Within r2SCAN+rVV10, La₆Sn₂SbTe₃ [C2/m] is found to have a number of electrons in occupied 5p states per Sn atom of 3.0, a mean energy of the filled tin 5p states measured from the Fermi level of -1.20 eV, a number of electrons in occupied 5s states per Sb atom of 1.5, a mean energy of the filled antimony 5s states measured from the Fermi level of -9.10 eV, a number of electrons in occupied 5p states per Sb atom of 3.7 and a mean energy of the filled antimony 5p states measured from the Fermi level of -2.24 eV.
Within r2SCAN+rVV10, C₁₂H₂₂BN [P2₁] is found to have a V/N of 7.3 Å^3/atom.
C on O's site next to Ti on In's site in bixbyite In2O3 [Ia-3] was studied in DFT-HSE06, where its metastable (4+/3+) thermodynamic transition level above the valence band edge equals 1.97 eV, its metastable (4+/3+) thermodynamic transition level below the conduction band edge equals 0.64 eV, its metastable (3+/2+) thermodynamic transition level above the valence band edge equals 1.94 eV and its metastable (3+/2+) thermodynamic transition level below the conduction band edge equals 0.67 eV.
Within r2SCAN+rVV10, C₂₈H₂₄Cl₂CuN₁₆O₈ [P-1] is found to have a V_zz(Cu) of -10.5 ×10²¹ V/m², an EFG asymmetry (Cu) of 0.14, an abs(C_Q) for Cu of 56.0 MHz, a frequency of the uppermost Cu NQR line of 28.1 MHz, a V_zz(Cl) of 0.75 ×10²¹ V/m² and an EFG asymmetry (Cl) of 0.51.